CuAlGeSiP4 (I-4) was studied in r²SCAN, harmonic, where its lowest optical phonon at Γ (negative if imaginary) by r2SCAN equals 120 cm⁻¹, its highest phonon at Γ without the LO shift by r2SCAN equals 490 cm⁻¹, its lowest phonon among the waves that double the cell (negative if imaginary) by r2SCAN equals 85 cm⁻¹, its most imaginary phonon (negative, or 0 if there is none) by r2SCAN equals 0 cm⁻¹, its top of the phonon spectrum by r2SCAN equals 503 cm⁻¹ and its mean phonon frequency by r2SCAN equals 286 cm⁻¹.
Sb2AsS2 (C2/m) was studied in r²SCAN+rVV10, harmonic, where its lowest optical phonon at Γ (negative if imaginary) by r2SCAN equals 26 cm⁻¹, its highest phonon at Γ without the LO shift by r2SCAN equals 328 cm⁻¹, its lowest phonon among the waves that double the cell (negative if imaginary) by r2SCAN equals -20 cm⁻¹, its most imaginary phonon (negative, or 0 if there is none) by r2SCAN equals -20 cm⁻¹ and its top of the phonon spectrum by r2SCAN equals 354 cm⁻¹.
Within r²SCAN, harmonic, Sr2Ge3O8 (C2/m) is found to have a lowest optical phonon at Γ (negative if imaginary) by r2SCAN of 59 cm⁻¹, a highest phonon at Γ without the LO shift by r2SCAN of 711 cm⁻¹, a lowest phonon among the waves that double the cell (negative if imaginary) by r2SCAN of 44 cm⁻¹, a most imaginary phonon (negative, or 0 if there is none) by r2SCAN of 0 cm⁻¹, a top of the phonon spectrum by r2SCAN of 737 cm⁻¹ and a mean phonon frequency by r2SCAN of 374 cm⁻¹.
LaYPd4 (Cmcm) was studied in r²SCAN, harmonic, where its lowest optical phonon at Γ (negative if imaginary) by r2SCAN equals 59 cm⁻¹, its highest phonon at Γ without the LO shift by r2SCAN equals 182 cm⁻¹, its lowest phonon among the waves that double the cell (negative if imaginary) by r2SCAN equals 25 cm⁻¹, its most imaginary phonon (negative, or 0 if there is none) by r2SCAN equals 0 cm⁻¹, its top of the phonon spectrum by r2SCAN equals 182 cm⁻¹ and its mean phonon frequency by r2SCAN equals 116 cm⁻¹.
Mo2SbS2 (P21/m) was studied in r²SCAN, harmonic, where its lowest optical phonon at Γ (negative if imaginary) by r2SCAN equals 87 cm⁻¹, its highest phonon at Γ without the LO shift by r2SCAN equals 454 cm⁻¹, its lowest phonon among the waves that double the cell (negative if imaginary) by r2SCAN equals 35 cm⁻¹, its most imaginary phonon (negative, or 0 if there is none) by r2SCAN equals 0 cm⁻¹, its top of the phonon spectrum by r2SCAN equals 459 cm⁻¹ and its mean phonon frequency by r2SCAN equals 236 cm⁻¹.
NaBC (P63/mmc) was studied in r²SCAN, harmonic, where its lowest optical phonon at Γ (negative if imaginary) by r2SCAN equals 162 cm⁻¹, its highest phonon at Γ without the LO shift by r2SCAN equals 1071 cm⁻¹, its lowest phonon among the waves that double the cell (negative if imaginary) by r2SCAN equals 89 cm⁻¹, its most imaginary phonon (negative, or 0 if there is none) by r2SCAN equals 0 cm⁻¹, its top of the phonon spectrum by r2SCAN equals 1161 cm⁻¹ and its mean phonon frequency by r2SCAN equals 561 cm⁻¹.